First-principles data

BaSrBiTaO6 in Pc; r2SCAN; volume per atom 15.3 Å³ per atom
Au1 K4 Na1 P2 in P6_3/mmc, No. 194; r2SCAN+rVV10; ΔE_f -0.45 eV/atom
B1 Os3 Pa1 in P6_3/mmc, No. 194, (0001) facet; r2SCAN; surface energy γ 2.25 J/m^2
Ge2SiAs3 in C2/m; r2SCAN; D_calc 4.46 g/cm^3; energy above the lowest-energy combination of other phases 3 meV/atom; atomisation energy per atom 3.59 eV/atom
La3CoSn in Pm-3m; r2SCAN; N(E_F) with SOC 0.67 per eV per atom
As1 Ni2 Sc6 in Immm, No. 71; r2SCAN; μ_0M 0.027 T; Fermi-level spin polarization 10 %
Cs1 O4 Rb1 Re1 in I-4, No. 82; r2SCAN+rVV10; E_above_hull 133 meV/atom; atomisation energy per atom 4.86 eV/atom; D_calc 3.96 g/cm^3; SOC-corrected formation energy -1.849 eV/atom
N3 Na4 Ru1 in Cc, No. 9; r2SCAN; electron effective mass m* 11.00 m_0
NaCaB5O6(OH)6·5H2O in P-1; r2SCAN+rVV10; E_above_hull 0.0 meV/atom; atomisation energy per atom 4.78 eV/atom; D_calc 2.05 g/cm^3 [experiment: density = 1.96 g/cm³ (ulexite, specific gravity)]
PuBrF2 in Cmcm; r2SCAN; m_h* along c 21 m_0; hole effective mass along [010] 30 m_0
Ga1 Ge1 O3 in P-31m, No. 162; PBEsol, with the gap widened to HSE06's; high-frequency dielectric constant with the band gap corrected to the HSE06 value 3.6; static dielectric constant ε_0 with a scissor correction to the HSE06 gap 9.6
CsRbCd2Sb2 in P4mm; r2SCAN+rVV10; N(E_F) with SOC 0.08 per eV per atom
Ba1 Co1 Mo1 P2 in I-4m2, No. 119; r2SCAN; Co–P nearest-neighbor distance 2.34 angstrom; Mo–P nearest-neighbor distance 2.34 angstrom; Ba–P nearest-neighbor distance 3.39 angstrom
perovskite PrScO3; revPBE+D3; ΔE_f -3.46 eV/atom
Ge6 La1 Mn6 in Immm, No. 71; r2SCAN; volume per atom 16.6 Å³ per atom
F2 Mg1 in Fd-3m, No. 227; HSE06; calculated min. direct gap 8.548 eV [experiment: F2 Mg1 (P42/mnm): band gap = 12.2 eV]
Hf3 Ti2 Zn1 in Cmmm, No. 65; r2SCAN; Hf 5d partial density of states at the Fermi level per eV per Hf atom 0.94; Ti 3d partial density of states at the Fermi level per eV per Ti atom 0.99; Zn 3d partial density of states at the Fermi level per eV per Zn atom 0.017
TaRh in P4/mmm; BEEF-vdW (remark: without LO-TO splitting); highest optical phonon frequency at Γ 193 cm⁻¹
Mg2CdO3 in P-3m1; r2SCAN; volume per atom 10.5 Å³ per atom
Cl1 Na1, migration of the Na vacancy, rock-salt, charge state -1; r2SCAN; E_mig for a single NN jump of 3.97 Å 0.67 eV
Ge1 Mg6 O8 in Fm-3m, No. 225, self-trapped electron; r2SCAN; polaron stabilization energy 0.09 eV; level depth from the CBM (E_CBM − E) 1.87 eV; lattice deformation energy 1.78 eV
In2 Po3 in Imm2, No. 44; r2SCAN+rVV10; In 5s partial density of states at the Fermi level per eV per In atom 0.001; In 5p partial density of states at the Fermi level per eV per In atom 0.00; Po 6p partial density of states at the Fermi level per eV per Po atom 0.023
K3 Li1 O8 Pb3 in R-3m, No. 166; r2SCAN; Li NQCC (absolute value) 0.087 MHz; highest nuclear quadrupole resonance frequency of lithium 0.043 MHz; electric field gradient V_zz at Pb 29.6 ×10²¹ V/m²; Pb quadrupolar asymmetry parameter η_Q 0.21
Cs2 Cu1 F12 Ni3 in R-3m, No. 166; r2SCAN+U; volume per atom 14.6 Å³ per atom
film of tetragonal Zr9S2(001) on tetragonal Cu2HgSiTe4(001); r2SCAN+rVV10; smallest cross-interface atomic separation 2.54 angstrom; interface dipole potential -0.89 eV
Ga3 Os1 Tb1 in Pm-3m, No. 221, (110) facet, top layer 2 Ga, then Tb2Os2; r2SCAN; workfunction 4.29 eV
Ru1 Te4 W2 in P1, No. 1; r2SCAN+rVV10; modulus of rigidity (G) 26.5 GPa; modulus of elasticity 67.0 GPa; Poisson's ratio (μ) 0.27; D_calc 9.18 g/cm^3; inverse volume compressibility 47.4 GPa; A_U 2.3
Cd4 O1 S3 in Pmn2_1, No. 31, (110) facet, top layer CdO, then Cd, from the bulk band edges; HSE06; surface electron affinity χ 4.56 eV
Ag1 In1 S5 Zn3 in P1, No. 1, holes; HSE06 + SOC; peak thermoelectric power factor per relaxation time at 300 K for a thermopower magnitude of 100 μV/K or more 7.1 ×10¹⁰ W/(m K² s)
Ag3PSe4 in Pmn21; r2SCAN (remark: signs depend on the cell's orientation); r33 Pockels coefficient 3.49 pm/V; r23 Pockels coefficient -2.97 pm/V; r13 Pockels coefficient -1.91 pm/V; r51 Pockels coefficient -1.55 pm/V; r42 Pockels coefficient -1.48 pm/V
CsTi2Cl7 in P2/c; r2SCAN+U+rVV10 and HSE06; low-frequency dielectric constant 6.4
langasite-type Ba3Ga2Ge4O14; r2SCAN (remark: without LO-TO splitting); highest optical phonon frequency at Γ 835 cm⁻¹